formula; space group; method; result
alpha-Ti; P6₃/mmc; GFN1-xTB (tight binding); conventional cell volume (2 atoms) 36.59 Å³
BaTiO₃; C2/m; r²SCAN+D3(BJ)-ATM; unit cell volume (Z = 4) 325.7 Å³